DFT results

- SrBi2ZrO6 (space group R3), at 8 GPa: DFT (r2SCAN) lowest optical phonon at the zone centre (negative if imaginary) 95.49 cm⁻¹, mean electronic relative permittivity 5.401, long-wavelength refractive index (mean over directions) 2.324, birefringence (extraordinary less ordinary index) -0.098
- AlMnLa$_2$S$_6$ (space group No. 14): DFT (r2SCAN) bulk over shear modulus 2.02, longitudinal sound speed 5.19 km/s, transverse sound speed 2.83 km/s, mean sound speed 3.16 km/s, Debye temperature 341 K, minimum lattice thermal conductivity 0.79 W/(m K)
- AgGdMg$_2$ (space group No. 139): LDA+U volume 20.5 Å³/atom
- SnZnAg$_6$Ba$_2$ (space group No. 166): DFT (r2SCAN) plasma frequency 3.17 eV, rms Fermi velocity 5.55 ×10⁵ m/s, resistivity times mean free path 28.7 ×10⁻¹⁶ Ω m², lowest plasma frequency 3.08 eV, highest plasma frequency 3.35 eV, resistivity times mean free path along best axis 27.2 ×10⁻¹⁶ Ω m²
- VYCsBr$_6$ (space group No. 149): r²SCAN+U+rVV10 shifted to the HSE06 gap onset of direct absorption at 1 per μm 4.18 eV, calculated onset above band gap 0.17 eV, onset of direct absorption at 10 per μm 5.91 eV, direct absorption at 589 nm 0.00 per μm, efficiency of an ideal solar cell 0.5 μm thick by direct absorption 0.0 %
- Pd$_3$Te$_2$(010)/HgCdTe$_2$(100) [zincblende (110)] Schottky contact: r²SCAN+rVV10 with HSE06 band edges (remark: this method failed a lab check: a barrier's change between two metals on one substrate) electron barrier -0.0793 eV, hole barrier 0.512 eV
- NiCo$_2$ScB (space group No. 123): r²SCAN+SOC orbital moments (spins along a, Co) 0.042 μB
- SnCoF$_6$ (space group No. 148): hybrid DFT (HSE06) calculated least direct gap 4.20 eV, calculated band gap with spin-orbit coupling 4.18 eV
- BBr3 (space group P63/m): r²SCAN+rVV10 electron density of states mass 3.1 m_e, effective density of conduction states at 300 K 1.4e+20 per cm³, distance to the next conduction band 0.07 eV, hole mass 2.8 m_e, hole density of states mass 11 m_e, effective density of valence states at 300 K 9e+20 per cm³
- Np$_2$TlK$_3$O$_9$ (space group No. 164): DFT (r2SCAN) electron density of states mass 1.6 m_e, effective density of conduction states at 300 K 5.2e+19 per cm³, distance to the next conduction band of its spin 0.29 eV, hole density of states mass 43 m_e, effective density of valence states at 300 K 7.1e+21 per cm³, distance to the next valence band of its spin 0.27 eV
- Y3Ir2PtSn3 (space group P-62m): DFT (r2SCAN) elastic constant (C11) 196 GPa, elastic constant (C12) 67.5 GPa, elastic constant (C13) 118 GPa, elastic constant (C33) 126 GPa, elastic constant (C44) 64.0 GPa
- MgAu5 (space group C2/m): DFT (r2SCAN) plasma frequency 7.48 eV, rms Fermi velocity 11.6 ×10⁵ m/s, resistivity times mean free path 10.5 ×10⁻¹⁶ Ω m², lowest plasma frequency 7.27 eV, highest plasma frequency 7.79 eV, resistivity times mean free path along best axis 9.84 ×10⁻¹⁶ Ω m²
- PbCdBa (space group No. 194): PET-OMAD-S (machine-learned potential) (remark: doubtful: it relaxed to a cell whose proportions differ from the given one's by over 8%) lowest optical phonon at the zone centre (negative if imaginary) -52.00 cm⁻¹
- C6H3B3F9K3 (space group P-1): r²SCAN+rVV10 formation energy -1.85 eV/atom
- Bi$_8$Ga$_{15}$CrP$_8$ (space group No. 5): r²SCAN+rVV10 (remark: the magnetic order is undecided) largest atomic moment 3.16 μB, magnetisation 0.04 T, size of the spin polarisation at Fermi level 94 %, lead of parallel spins over the best other order 2 meV per magnetic atom
- NiNbGe (space group No. 216), lattice fixed to that of NbNiSn: TPSS density of states within about 0.2 eV of the Fermi level 1.143 states/eV per atom, mean Fermi velocity 2.544 10⁵ m/s, largest spin moment on one atom 0.000 μB
- ordered CdTe$_{0.75}$S$_{0.25}$ (space group No. 25), Cd-site vanadium, 1b (0, 0.5, 0.06): r²SCAN+rVV10 with HSE06 band edges unpaired electrons (charge +1) 2, unpaired electrons (charge 0) 3
- Nd$_2$MoO$_{10}$Se$_2$ (space group No. 2): hybrid DFT (HSE06) (remark: 4f levels left out) calculated band gap 4.52 eV
- ZnTlLiCl$_4$ (space group No. 11): r²SCAN+rVV10 mean Bader charge (Li) 0.91 e, mean Bader charge (Tl) 0.79 e, mean Bader charge (Zn) 1.15 e, mean Bader charge (Cl) -0.71 e
- Pb$_2$CuO$_2$H$_2$Br$_3$ (space group No. 142): r²SCAN+rVV10 quadrupole coupling size (H) 0.281 MHz, highest NQR line (H) 0.211 MHz
- Bi$_2$AgSe$_3$Cl (space group No. 11): r²SCAN+rVV10 (remark: without LO-TO splitting) highest zone-center phonon frequency 196 cm-1
- InNaGeTe$_4$ (space group No. 82): r²SCAN+rVV10 formation energy -0.42 eV/atom
- GaNi$_4$As$_3$ (space group No. 187): hybrid DFT (HSE06) calculated band gap 0.00 eV
- PtFeSr$_2$O$_6$ (space group No. 14), evaluated at temperature T = 300 K: r²SCAN+U frequency below which heat is carried (50%) 60 cm-1, frequency below which heat is carried (90%) 185 cm-1
- SnAg$_2$TeS$_2$ (space group No. 36): r²SCAN+SOC valence spin splitting 0.00 meV, valence spin splitting coefficient α 0.09 eV Å, conduction spin splitting 14 meV, conduction spin splitting coefficient α 0.59 eV Å
- GaIn$_2$Cd$_3$P$_3$Se$_3$ (space group No. 8), P = 2 GPa: hybrid DFT (HSE06) volume 25.3 Å³/atom
- NbTl$_3$Se$_3$S (space group No. 160): r²SCAN+rVV10 hole mass (in the ab plane) 1.0 m_e, hole mass (along c) 0.39 m_e
- CuLu$_3$O$_6$ (space group No. 2): DFT (r2SCAN) energy above hull 25 meV/atom, cohesive energy 6.44 eV/atom, density 9.33 g/cm³
- Co$_3$Ir$_4$V (space group No. 139): PBEsol+SOC density of states within about 0.2 eV of the Fermi level 1.131 states/eV per atom, largest spin moment on one atom 1.368 μB, largest orbital moment on one atom, in size 0.069 μB
- Sr3SiO (space group Pnma): r²SCAN+rVV10 energy above hull 0.0 meV/atom, cohesive energy 4.23 eV/atom, density 4.03 g/cm³
- Sc$_3$As$_2$S (space group No. 164), +2.4% (0001) biaxial strain: MS0 density of states within about 0.2 eV of the Fermi level 0.300 states/eV per atom, energy relative to the unstrained cell 10.36 meV/atom, mean in-plane stress, positive in tension 3.883 GPa
- SrCaP2 (space group P-62m), at 300 K: r²SCAN+rVV10 lattice thermal conductivity within one 100 nm grain (a) 3.5 W/(m K), lattice thermal conductivity within one 100 nm grain (b) 3.5 W/(m K), lattice thermal conductivity within one 100 nm grain (c) 3.8 W/(m K)